DFT results

Within derived from the Boltzmann equation for a metal (on r²SCAN's electron-phonon coupling, with PBEsol's spin-orbit correction), orthorhombic Y₃GeTe₂ in #71 is found to have a weight resistivity due to phonon scattering (T = 300 K) of 146.4 μΩ cm g/cm³.